- orthorhombic Ti<sub>3</sub>VRh<sub>2</sub> (Cmmm): r2SCAN convex hull distance ΔE<sub>hull</sub> 2 meV/atom, cohesive energy of the solid 5.56 eV atom⁻¹, electronic DOS g(E<sub>F</sub>) 0.50 per eV per atom, γ<sub>bare</sub> 7.08 mJ/(mol K²), mass density 7.54 g/cm³
- tetragonal TaCo<sub>2</sub>Ni (I-4m2), (100) facet, 3.6 Å thick layer: PBEsol+DMFT electronic heat capacity coefficient 28.220 mJ/(mol K²)
- Mg3Pd12Cu (P4/mmm): r2SCAN convex hull distance ΔE<sub>hull</sub> 14 meV/atom, cohesive energy of the solid 4.00 eV atom⁻¹, electronic DOS g(E<sub>F</sub>) 0.95 per eV per atom, γ<sub>bare</sub> 36.0 mJ/(mol K²), mass density 9.84 g/cm³
- orthorhombic NbV<sub>5</sub>Mo<sub>6</sub> (Immm): r2SCAN convex hull distance ΔE<sub>hull</sub> 19 meV/atom, cohesive energy of the solid 5.41 eV atom⁻¹, electronic DOS g(E<sub>F</sub>) 0.62 per eV per atom, γ<sub>bare</sub> 17.6 mJ/(mol K²), mass density 8.70 g/cm³
- monoclinic La<sub>3</sub>U<sub>2</sub>Tc<sub>4</sub> (C2/m): r2SCAN convex hull distance ΔE<sub>hull</sub> 54 meV/atom, cohesive energy of the solid 5.44 eV atom⁻¹, electronic DOS g(E<sub>F</sub>) 0.94 per eV per atom, γ<sub>bare</sub> 19.89 mJ/(mol K²), mass density 9.77 g/cm³, SOC-corrected formation energy -0.136 eV atom⁻¹
- monoclinic Ag<sub>2</sub>In<sub>2</sub>TeS<sub>3</sub> (C2): r2SCAN+rVV10 molar heat capacity at constant volume at 50 K 82.4 J/(mol K), molar heat capacity at constant volume at 100 K 132.8 J/(mol K), molar heat capacity at constant volume at 200 K 175.2 J/(mol K), molar heat capacity at constant volume at 298 K 187.2 J/(mol K), molar heat capacity at constant volume at 600 K 196.0 J/(mol K), molar heat capacity at constant volume at 1000 K 198.4 J/(mol K)
- PdSe2 (Pa-3), at 6 GPa: PBEsol+DMFT electronic heat capacity coefficient 5.268 mJ/(mol K²)
- CuNiCoSe4 (Imma): r2SCAN convex hull distance ΔE<sub>hull</sub> 0.0 meV/atom, cohesive energy of the solid 3.70 eV atom⁻¹, electronic DOS g(E<sub>F</sub>) 0.36 per eV per atom, γ<sub>bare</sub> 5.95 mJ/(mol K²), mass density 6.58 g/cm³